Simulation summary

AM05 run on Co6ZnGaSn4 (P6/mmm) finished: density of states within about 0.4 eV of the Fermi energy = 1.112 states/eV per atom, spin polarisation of the electronic states near the Fermi level = -45.91 %, largest local spin magnetic moment μ_spin = 0.744 Bohr magnetons
r2SCAN run on In3Ga2Te5 (C2/m), neutral In-on-Te antisite (site 1 of 3), 30-atom cell finished: density of states within about 0.4 eV of the Fermi energy = 0.336 states/eV per atom
MS2 run on Co2CuPtNi2Si6 (Pm), 1 + 1 superlattice finished: density of states within about 0.4 eV of the Fermi energy = 0.452 states/eV per atom
HSE06 run on Y4GaN3 (P63/mmc, hexagonal), neutral N_{i}, 48 atoms per supercell finished: density of states within about 0.4 eV of the Fermi energy = 0.204 states/eV per atom
MVS run on RhNi2Pt2 (C2/m, monoclinic) (remark: doubtful: the average over energy may be far from the value at the Fermi level itself, and can even change the other way) finished: density of states within about 0.4 eV of the Fermi energy = 1.058 states/eV per atom
HSE06 run on La3Pd2O7 (I4/mmm) finished: density of states within about 0.4 eV of the Fermi energy = 0.104 states/eV per atom
optPBE-vdW run on Ti3Mo3Al2 (R32, rhombohedral), neutral Ti_{Al}, 32 atoms per supercell finished: density of states within about 0.4 eV of the Fermi energy = 1.105 states/eV per atom
SOGGA run on La3GeSe2 (Immm) finished: density of states within about 0.4 eV of the Fermi energy = 0.384 states/eV per atom